Computed values

According to r2SCAN, K2AcLuSe4 in P2/m has an εs of 12.3.
At the r²SCAN shifted to the HSE06 gap level, orthorhombic MnPdS4 in Imma, orthorhombic shows a calculated absorption onset energy minus bandgap of 0.58 eV, a threshold energy for direct absorption of 10 per micrometer of 1.40 eV, a direct optical absorption coefficient α at λ = 589 nm of 52 per μm and a theoretical maximum power conversion efficiency of a 0.5 μm thick solar cell from direct absorption of 12.7 %.
According to MACE-MPA-0 (machine-learned potential), hexagonal BaCaAsH in P63mc, hexagonal has an enthalpy of formation of -0.94 eV atom⁻¹.
At the r2SCAN level, BaLaSn2 in Cmcm (remark: metallic, and in good metals electrons carry most of the heat) shows a bulk modulus divided by modulus of rigidity of 1.53, a longitudinal sound velocity of 3.55 km s⁻¹, a transverse elastic wave velocity vt of 2.09 km s⁻¹, an average speed of sound of 2.32 km s⁻¹, a Debye temperature (ΘD) of 209 K and a glass limit of κ_lat of 0.39 W/m-K.
According to r2SCAN, tetragonal ScCoAs2 in P4/nmm, tetragonal has a bulk resistivity times mean free path along the axis where the product is largest of 23.8 ×10⁻¹⁶ Ω m² and a spin polarization P of the electric current of 5 %.
At the r2SCAN level, tetragonal ordered Zr0.5Ti0.5Cu in P4/mmm, tetragonal shows a Ti–Cu nearest-neighbor distance of 2.61 angstrom and a Zr–Cu nearest-neighbor distance of 2.88 angstrom.
At the r2SCAN level, orthorhombic BaPb3S4 in Cmmm, orthorhombic (+0.8% [010] uniaxial strain) (remark: doubtful) shows a mean electronic dielectric constant ε∞ of 9.813 and a directionally averaged long-wavelength refractive index of 3.133.
According to r2SCAN, tetragonal ZrIn3 in I4/mmm, tetragonal has a Drude plasma energy ħΩ_p of 4.48 eV, a Fermi-surface rms average of vF of 7.26 ×10⁵ m/s, an interconnect figure of merit ρλ of 18.5 ×10⁻¹⁶ Ω m², a lowest Drude plasma frequency of 4.16 eV, a maximum plasma frequency of 4.63 eV and a ρλ product along the best axis of 18.0 ×10⁻¹⁶ Ω m².